Simulation summary

PBEsol predicts that Co3Zn2Sn [P-3m1, no. 164] has a unit cell volume (Z = 1) of 74.39 Å³ and a volume per atom of 12.40 Å³.
SevenNet-0 (machine-learned potential) gives PdPb4 [Ccce, no. 68] a unit cell volume (Z = 4) of 577.6 Å³.
r²SCAN gives SrAg2In [P63/mmc] a unit cell volume (Z = 2) of 209.0 Å³ and a volume per atom of 26.12 Å³.
r²SCAN predicts that VWMnCo9 [R3m, no. 160] has a unit cell volume (hexagonal axes, Z = 3) of 409.7 Å³.
r2SCAN+SOC predicts that Au2Hg2Sc2TeS5 [P1, no. 1] has a unit cell volume of 309.5 Å³ and a number of formula units Z of 1.
PBEsol predicts that LiPd2Sn [Fm-3m] has a unit cell volume of 244.4 Å³ and a number of formula units Z of 4.
PBEsol predicts that TaV2B6 [R-3m, no. 166] has a unit cell volume (hexagonal axes, 27 atoms) of 221.4 Å³ and a volume per atom of 8.199 Å³.
LAK gives rock salt magnesium selenide [Fm-3m, no. 225] a unit cell volume of 166.0 Å³ and a number of formula units Z of 4.